Calculated properties

According to r2SCAN+rVV10, ScSi(001) on LaNi2(110) has a work of separation of 2.71 J m⁻², a shortest nearest-neighbor distance across the interface of 2.24 Å and a contact potential difference Φ(film) − Φ(substrate) of 0.787 eV. At the DFT (r2SCAN) level, YCuGa2 (space group Cmcm, No. 63) shows a density of electronic states at εF of 0.43 per eV per atom. At the r2SCAN+rVV10 level, C14H24Si2 (space group C2/m, No. 12) shows an energy separation ΔE to the next valence band of 0.15 eV. At the r2SCAN+rVV10 level, Ta6S(001) on WC(10-11) shows a work of separation of 5.19 J m⁻², a shortest nearest-neighbor distance across the interface of 2.21 Å and a contact potential difference Φ(film) − Φ(substrate) of -0.48 eV.